Simulation summary

* Ba2YBiO6 (R-3, no. 148): PBEsol ρ_calc 7.11 g/cc, energy above the convex hull of competing phases -77 meV atom⁻¹
* Si/Si0.6875Ge0.3125 on Si0.25Ge0.75(110): HSE06 with spin–orbit coupling CBO (Si0.6875Ge0.3125 − Si) 0.179 eV, VBO (Si − Si0.6875Ge0.3125) -0.161 eV, theoretical E_g(Si) 0.909 eV, theoretical E_g(Si0.6875Ge0.3125) 0.927 eV
* BiFe(AsO4)2 (I-4m2, no. 119): HSE06 theoretical E_g 1.62 eV
* Y5Pt2Au (I4/mcm): r2SCAN distance between the nearest yttrium and platinum atoms 2.90 Å, distance between the nearest yttrium and gold atoms 3.25 Å